DFT results

rhombohedral Ga$_{4}$Al$_{2}$PBi$_{5}$ [R3]; GGA-PBEsol; unit-cell volume (hexagonal axes): 1059 Å³; number of formula units Z: 3
rhombohedral PbCaF$_{4}$ [R$\bar{3}$m]; PET-MAD-S 1.6+D3(BJ) (machine-learned potential); unit-cell volume (hexagonal axes, 18 atoms): 275.4 Å³
rhombohedral Bi$_{2}$TeS [R3m]; PET-OMat-S (machine-learned potential); unit-cell volume (hexagonal axes, 12 atoms): 349.0 Å³; volume per atom: 29.08 Å³
cubic Cu$_{7}$Ge [Fm$\bar{3}$m]; r²SCAN; unit-cell volume (32 atoms): 379.8 Å³; volume per atom: 11.87 Å³
Hf2SiN4 [R3m]; GGA-PBEsol; unit-cell volume (hexagonal axes): 477.9 Å³; number of formula units Z: 6; volume per atom: 11.38 Å³
orthorhombic K$_{4}$V$_{2}$O$_{7}$ [P2$_{1}$2$_{1}$2$_{1}$]; r²SCAN; unit-cell volume (Z = 4): 967.2 Å³; volume per atom: 18.60 Å³
Ir3BSb [P-1]; r2SCAN+rVV10; unit-cell volume (60 atoms): 933.0 Å³; volume per atom: 15.55 Å³
antiperovskite Li$_{3}$OCl; LDA; unit-cell volume (Z = 1): 53.76 Å³
monoclinic MgSn$_{4}$ZnO$_{6}$ [Cm]; r2SCAN+D3(BJ); unit-cell volume: 409.7 Å³; number of formula units Z: 2
monoclinic Li$_{2}$ScTiB$_{6}$ [P2/m]; r²SCAN; unit-cell volume: 396.8 Å³; number of formula units Z: 4
monoclinic Hf$_{4}$ZrW$_{3}$C$_{8}$ [Cm]; GGA-PBEsol; unit-cell volume: 366.2 Å³; number of atoms in the cell: 32; volume per atom: 11.44 Å³
half-Heusler HfRhAs [F-43m]; r²SCAN; unit-cell volume: 220.0 Å³; number of atoms in the cell: 12; volume per atom: 18.33 Å³
tetragonal Ni$_{4}$Sb [I4/m]; r²SCAN; unit-cell volume: 121.0 Å³; number of atoms in the cell: 10; volume per atom: 12.10 Å³
cubic InRhPdZn [F$\bar{4}$3m]; r²SCAN; unit-cell volume (Z = 4): 244.7 Å³
SrPt4B4 [I4/m]; r²SCAN; unit-cell volume: 248.8 Å³; number of formula units Z: 2; volume per atom: 13.82 Å³
rhombohedral Co$_{2}$Pt$_{5}$Ge$_{3}$Si$_{5}$ [R3m]; GGA-PBEsol; unit-cell volume (hexagonal axes): 712.4 Å³; number of atoms in the cell: 45; volume per atom: 15.83 Å³